NaIO2F2 in Cmcm, no. 63 by r²SCAN -> hole effective mass along c 1.1 m0, hole effective mass along [100] 12 m0
Hg4BiS2Cl5 in P21, no. 4 by r2SCAN+rVV10 -> effective mass of holes along c* 1.1 m0, effective hole mass parallel to b 3.0 m0, hole effective mass along [100] 3.0 m0
KNaY2F8 in Pmmm by r²SCAN -> hole effective mass along c 2.2 m0, hole effective mass along [100] 2.2 m0
Al2MoO6 in P42/mnm by r²SCAN -> basal-plane hole effective mass 1.5 m0, hole effective mass along c 2.3 m0
MgAl2S4 in R-3m by r2SCAN+rVV10 -> basal-plane hole effective mass 1.6 m0
Rb2SeI4 in I4/mmm, no. 139 by r2SCAN+rVV10 -> basal-plane hole effective mass 3.3 m0, hole effective mass along c 27 m0
TlUBr5 in C2/c by r2SCAN+U -> effective hole mass parallel to b 9.5 m0, hole effective mass along [100] 13 m0, effective mass of holes along c* 49 m0
Pr2O2CN2 in P-3m1, no. 164 by r²SCAN -> basal-plane hole effective mass 3.6 m0, hole effective mass along c 2.3 m0